Calculations on β-H₂CoO₂ with DFT-LDA yield a volume of 7 Å³ per atom.
With r²SCAN+U, we obtain for ZrV2O6 (Pbcn) a volume of 10 Å³ per atom.
Calculations on TaTlRa₂O₆ (Fm3̄m, No. 225) with GGA-PBEsol yield a volume of 15 Å³ per atom.
With r2SCAN meta-GGA, we obtain for K2Li2PaS4 (C2/m) a volume of 24 Å³ per atom.